Mn3 Si2 V3 in No. 155; DFT-r2SCAN; unit-cell volume (hexagonal axes): 288.2 Å³; number of formula units Z: 3
Al2 Co1 Ni1 in No. 44; EAM (force field); unit cell volume (24 atoms): 316.4 Å³
Ga5 Rh1 U1 in No. 123; DFT-r2SCAN; cell volume V: 123.3 Å³; number of formula units Z: 1
N4 Sc2 Sn3 in No. 164; DFT-r2SCAN; cell volume V: 131.9 Å³; number of atoms in the cell: 9
Ga1 In3 Se3 Te1 in No. 6; PET-MAD-S 1.6 (machine-learned potential); volume of the unit cell: 224.5 Å³; number of formula units Z: 1; volume per atom: 28.06 Å³
D88 Zr₅Si₃; SCAN; cell volume (16 atoms): 308.2 Å³; volume per atom: 19.26 Å³
Mo1 Nb1 O6 Sr2 in No. 123; DFT-r2SCAN; unit-cell volume (Z = 1): 129.9 Å³
Cs2 F6 In1 Rb1 in No. 148; SevenNet-0 (machine-learned potential); unit-cell volume (hexagonal axes, Z = 3): 670.3 Å³